Computed values

## B1 sodium iodide
r2SCAN shifted to the HSE06 gap + SOC results
E_onset (direct absorption, α = 10/μm): 5.67 eV
direct optical absorption coefficient α at λ = 589 nm: 0.00 per μm
limiting efficiency of a 0.5-micrometre-thick solar cell based on the direct absorption spectrum: 0.0 %

## Li₂Pb₃USe₆ (lithium lead uranium selenide) [#12]
r2SCAN+rVV10 shifted to the HSE06 gap results
E_onset (direct absorption, α = 10/μm): 3.15 eV